When Tb4Na5Si4O16F in I-4 is calculated with r2SCAN, the square of the largest thickness-shear coupling factor k is 0.6 %, the largest thin-film piezoelectric coefficient e31,f is 0.33 C m⁻² and the largest energy harvesting figure of merit e31,f²/ε is 0.92 GPa.
When half-Heusler ScNiBi in F-43m is calculated with r2SCAN, the square of the largest thickness-shear coupling factor k is 0.1 %, the largest thin-film piezoelectric coefficient e31,f is 0.14 C m⁻² and the largest energy harvesting figure of merit e31,f²/ε is 0.1 GPa.
We ran r2SCAN on ScAs3O9 in Cc and found that its square of the largest thickness-shear coupling factor k is 1.6 %, its largest thin-film piezoelectric coefficient e31,f is 0.22 C m⁻² and its largest energy harvesting figure of merit e31,f²/ε is 0.67 GPa.
We ran r2SCAN on GaPO2S2 in C2 and found that its square of the largest thickness-shear coupling factor k is 2.2 %, its largest thin-film piezoelectric coefficient e31,f is 0.30 C m⁻² and its largest energy harvesting figure of merit e31,f²/ε is 1.5 GPa.
When SnAuLa in F-43m is calculated with r2SCAN, the square of the largest thickness-shear coupling factor k is 1.9 %, the largest thin-film piezoelectric coefficient e31,f is 0.46 C m⁻² and the largest energy harvesting figure of merit e31,f²/ε is 0.91 GPa.
We ran r2SCAN on Bi2GeO5 in Cmc21 and found that its square of the largest thickness-shear coupling factor k is 12.9 %, its largest thin-film piezoelectric coefficient e31,f is 1.80 C m⁻² and its largest energy harvesting figure of merit e31,f²/ε is 9.6 GPa.
When Bi4Au3La3 in I-43d is calculated with r²SCAN+rVV10 and r²SCAN, the square of the largest thickness-shear coupling factor k is 1.2 %, the largest thin-film piezoelectric coefficient e31,f is 0.42 C m⁻² and the largest energy harvesting figure of merit e31,f²/ε is 0.59 GPa.
We ran r²SCAN+rVV10 and r²SCAN on In5CuSe8 in P-42m and found that its square of the largest thickness-shear coupling factor k is 2.7 %, its largest thin-film piezoelectric coefficient e31,f is 0.27 C m⁻² and its largest energy harvesting figure of merit e31,f²/ε is 0.69 GPa.
When ZnBa2Se2F2 in P-4m2 is calculated with r2SCAN, the square of the largest thickness-shear coupling factor k is 0.0 %, the largest thin-film piezoelectric coefficient e31,f is 0.04 C m⁻² and the largest energy harvesting figure of merit e31,f²/ε is 0.01 GPa.
We ran r²SCAN+rVV10 and r²SCAN on BeMgTe2 in I-42d and found that its square of the largest thickness-shear coupling factor k is 0.1 %, its largest thin-film piezoelectric coefficient e31,f is 0.08 C m⁻² and its largest energy harvesting figure of merit e31,f²/ε is 0.1 GPa.
We ran r²SCAN+rVV10 and r²SCAN on Ga4BaSe7 in Pc and found that its square of the largest thickness-shear coupling factor k is 3.7 %, its largest thin-film piezoelectric coefficient e31,f is 0.45 C m⁻² and its largest energy harvesting figure of merit e31,f²/ε is 1.6 GPa.
We ran r2SCAN on La3AuGeS7 in P63 and found that its square of the largest thickness-shear coupling factor k is 3.2 %, its largest thin-film piezoelectric coefficient e31,f is 0.61 C m⁻² and its largest energy harvesting figure of merit e31,f²/ε is 2.5 GPa.
We ran r2SCAN on TaCu3Te2S2 in Cmm2 and found that its square of the largest thickness-shear coupling factor k is 1.8 %, its largest thin-film piezoelectric coefficient e31,f is 0.16 C m⁻² and its largest energy harvesting figure of merit e31,f²/ε is 0.42 GPa.
We ran r2SCAN on Sr3Ga3SbSi2O14 in P321 and found that its square of the largest thickness-shear coupling factor k is 4.0 %, its largest thin-film piezoelectric coefficient e31,f is 0.61 C m⁻² and its largest energy harvesting figure of merit e31,f²/ε is 3.9 GPa.
We ran r²SCAN and PBEsol+U on Cr2AuAgSe4 in P-6m2 and found that its square of the largest thickness-shear coupling factor k is 0.0 %, its largest thin-film piezoelectric coefficient e31,f is 0.04 C m⁻² and its largest energy harvesting figure of merit e31,f²/ε is 0.02 GPa.
We ran r2SCAN on zinc-blende ZnSe in F-43m and found that its square of the largest thickness-shear coupling factor k is 0.0 %, its largest thin-film piezoelectric coefficient e31,f is 0.00 C m⁻² and its largest energy harvesting figure of merit e31,f²/ε is 0 GPa.
When Ca2SiB2O7 in P-421m is calculated with r2SCAN, the square of the largest thickness-shear coupling factor k is 0.4 %, the largest thin-film piezoelectric coefficient e31,f is 0.18 C m⁻² and the largest energy harvesting figure of merit e31,f²/ε is 0.4 GPa.
When Sr6Ni5O15 in R32 is calculated with r²SCAN+U and HSE06, the square of the largest thickness-shear coupling factor k is 0.3 %, the largest thin-film piezoelectric coefficient e31,f is 0.24 C m⁻² and the largest energy harvesting figure of merit e31,f²/ε is 0.46 GPa.
We ran r²SCAN+rVV10 and r²SCAN on wurtzite LiI and found that its square of the largest thickness-shear coupling factor k is 6.2 %, its largest thin-film piezoelectric coefficient e31,f is 0.20 C m⁻² and its largest energy harvesting figure of merit e31,f²/ε is 0.88 GPa.
When ordered In0.25Ga0.75Se in P63mc is calculated with r²SCAN+rVV10 and r²SCAN, the square of the largest thickness-shear coupling factor k is 0.0 %, the largest thin-film piezoelectric coefficient e31,f is 0.03 C m⁻² and the largest energy harvesting figure of merit e31,f²/ε is 0.02 GPa.
When BiBa4PO in I4mm is calculated with r²SCAN+rVV10 and r²SCAN, the square of the largest thickness-shear coupling factor k is 0.3 %, the largest thin-film piezoelectric coefficient e31,f is 0.12 C m⁻² and the largest energy harvesting figure of merit e31,f²/ε is 0.1 GPa.
When Al2BiLaO6 in Imm2 is calculated with r2SCAN, the square of the largest thickness-shear coupling factor k is 9.3 %, the largest thin-film piezoelectric coefficient e31,f is 2.10 C m⁻² and the largest energy harvesting figure of merit e31,f²/ε is 7.7 GPa.
We ran r2SCAN on MgAlON in Pca21 and found that its square of the largest thickness-shear coupling factor k is 13.5 %, its largest thin-film piezoelectric coefficient e31,f is 1.28 C m⁻² and its largest energy harvesting figure of merit e31,f²/ε is 20.6 GPa.
We ran r2SCAN on CdAg4Ge2S7 in Cc and found that its square of the largest thickness-shear coupling factor k is 5.8 %, its largest thin-film piezoelectric coefficient e31,f is 0.48 C m⁻² and its largest energy harvesting figure of merit e31,f²/ε is 2.5 GPa.